Simulation summary

* indium oxide (space group Pbcn): r²SCAN+rVV10 DOS effective mass of electrons mde 0.18 m_0, hole DOS mass 11.68 m_0, minimum energy separation to the next conduction band for states near the CBM 3.72 eV, electron effective mass in the lightest direction 0.18 m_0, maximum directional electron effective mass 0.19 m_0, energy of the lowest opposite-spin conduction state above the conduction band minimum 0.00 eV [experiment: In2O3 (Ia-3): electron mass 0.3 m_e (density-of-states)]
* double perovskite tricalcium tungstate: a calculation of effective masses (r²SCAN on HSE06's structure, without spin-orbit coupling) DOS effective mass of electrons mde 1.34 m_0, hole DOS mass 9.45 m_0, avg. mh* 5.89 m_0, minimum energy separation to the next conduction band for states near the CBM 0.00 eV, electron effective mass in the lightest direction 1.04 m_0, maximum directional electron effective mass 1.92 m_0
* strontium oxide (space group P63/mmc): a calculation of effective masses (r²SCAN on HSE06's structure, without spin-orbit coupling) DOS effective mass of electrons mde 1.41 m_0, hole DOS mass 1.52 m_0, avg. mh* 1.38 m_0, minimum energy separation to the next conduction band for states near the CBM 0.23 eV, electron effective mass in the lightest direction 0.56 m_0, maximum directional electron effective mass 0.67 m_0 [experiment: SrO (Fm-3m): electron mass 0.77 m_e (polaron, Hall mobility)]